| formula | symmetry | case | functional | E_cleav [meV/Å²] | tensile surface stress τ averaged over in-plane directions [N/m] |
|---|---|---|---|---|---|
| CaSn2N2 | R-3m | (0001) surface, ending in Sn over N | r²SCAN+rVV10 | 20.6 | 0.2 |
| Te₃V₂ | #12 | (201̄)-oriented surface, outermost layer Te, subsurface Te and Te | r²SCAN+rVV10 | 20.5 | 0.1 |